DFT results

1. CoGaAl₂ in Cmcm: HSE03 cell volume (Z = 4) 222.8 Å³, volume per atom 13.92 Å³
2. La₂Pd₃Ga₂ in Cmcm: r2SCAN cell volume 593.3 Å³, number of atoms in the cell 28